Simulation summary

Crystal & Symmetry & Method & Remark & Net magnetic moment [μB/formula unit] \\
\hline
In2La5 & #15 & r²SCAN & - & 0.00 \\
B2 NpTe & - & MVS & - & 4.70 \\
FeAgGa2 & Amm2 & LDA & another spin order may be lower & 2.18 \\
Y2CS & P63/mmc & r²SCAN & - & 0.00 \\